DFT results

Compound, Symmetry, Theory, Result
PtRhTiMg, "F-43m, #216", DFT (r2SCAN), average Bader volume per Mg atom 4.9 Å^3; average Bader volume per Ti atom 9.4 Å^3; average Bader volume per Rh atom 21.0 Å^3; average Bader volume per Pt atom 24.8 Å^3
HfScMgS4, "Imma, #74", DFT (r2SCAN), average Bader volume per Mg atom 6.5 Å^3; average Bader volume per Sc atom 10.3 Å^3; average Bader volume per Hf atom 13.0 Å^3; average Bader volume per S atom 29.9 Å^3
Zn4Au3AgLa2, "P-4m2, #115", DFT (r2SCAN), average Bader volume per La atom 22.8 Å^3; average Bader volume per Ag atom 21.1 Å^3; average Bader volume per Au atom 26.2 Å^3; average Bader volume per Zn atom 15.4 Å^3
magnesium gallium selenide, "R-3m, #166", r²SCAN+rVV10, average Bader volume per Mg atom 5.7 Å^3; average Bader volume per Ga atom 14.9 Å^3; average Bader volume per Se atom 33.2 Å^3
Sr2AgAu3Al4, P-4m2, DFT (r2SCAN), average Bader volume per Sr atom 18.8 Å^3; average Bader volume per Ag atom 25.8 Å^3; average Bader volume per Au atom 35.3 Å^3; average Bader volume per Al atom 10.9 Å^3
Li2SrNpBr8, P-1, r²SCAN+U, average Bader volume per Li atom 4.0 Å^3; average Bader volume per Sr atom 20.2 Å^3; average Bader volume per Np atom 19.6 Å^3; average Bader volume per Br atom 43.7 Å^3
VMgCsO4, "P2_1/m, #11", DFT (r2SCAN), average Bader volume per Cs atom 39.3 Å^3; average Bader volume per Mg atom 5.0 Å^3; average Bader volume per V atom 7.7 Å^3; average Bader volume per O atom 19.9 Å^3
A-site-ordered perovskite Mn4Cu3SmO12, -, r²SCAN+U, average Bader volume per Sm atom 13.3 Å^3; average Bader volume per Cu atom 9.4 Å^3; average Bader volume per Mn atom 6.8 Å^3; average Bader volume per O atom 10.4 Å^3
HfMgAc2S6, "P2_1/c, #14", DFT (r2SCAN), average Bader volume per Mg atom 5.6 Å^3; average Bader volume per Ac atom 24.1 Å^3; average Bader volume per Hf atom 12.1 Å^3; average Bader volume per S atom 28.6 Å^3
CuRh4Fe, "P4/mmm, #123", DFT (r2SCAN), average Bader volume per Fe atom 10.2 Å^3; average Bader volume per Rh atom 14.6 Å^3; average Bader volume per Cu atom 10.7 Å^3
Fe4Hf5Sc, "P4/mmm, #123", DFT (r2SCAN), average Bader volume per Sc atom 15.3 Å^3; average Bader volume per Hf atom 17.1 Å^3; average Bader volume per Fe atom 17.6 Å^3
Ga2ZnCu4Ca, "R-3m, #166", DFT (r2SCAN), average Bader volume per Ca atom 14.4 Å^3; average Bader volume per Cu atom 16.0 Å^3; average Bader volume per Zn atom 12.2 Å^3; average Bader volume per Ga atom 17.8 Å^3
Cu4Ca3Ba2TlO11, "Pmm2, #25", DFT (r2SCAN), average Bader volume per Tl atom 19.0 Å^3; average Bader volume per Ba atom 21.8 Å^3; average Bader volume per Ca atom 11.0 Å^3; average Bader volume per Cu atom 10.5 Å^3; average Bader volume per O atom 12.8 Å^3
AgRb2I3, "Pnma, #62", r²SCAN+rVV10, average Bader volume per Rb atom 29.2 Å^3; average Bader volume per Ag atom 25.0 Å^3; average Bader volume per I atom 52.3 Å^3
Al2Au4MgSr, "R-3m, #166", DFT (r2SCAN), average Bader volume per Sr atom 19.4 Å^3; average Bader volume per Mg atom 5.1 Å^3; average Bader volume per Au atom 29.0 Å^3; average Bader volume per Al atom 10.0 Å^3
PdF2, Pbca, DFT (r2SCAN), average Bader volume per Pd atom 16.9 Å^3; average Bader volume per F atom 12.5 Å^3